DFT results

| crystal | symmetry | theory | energy above hull (E<sub>hull</sub>) [meV per atom] | cohesive energy (E<sub>coh</sub>) [eV/atom] | total DOS at the Fermi energy [per eV per atom] | unrenormalized Sommerfeld coefficient γ<sub>0</sub> [mJ/(mol K²)] | density ρ [g/cm³] | SOC-corrected formation energy [eV/atom] |
|---|---|---|---|---|---|---|---|---|
| SnFe<sub>3</sub>Ti<sub>2</sub> | P6<sub>3</sub>/mmc | r2SCAN | 55 | 4.62 | 0.46 | 6.54 | 7.09 | -0.181 |